r2SCAN+rVV10 with HSE06 band edges predicts that BN(0001) (P63/mmc) with a CsPbF3(110) (Pm-3m) overlayer has a valence offset (film less substrate) of 1.88 eV.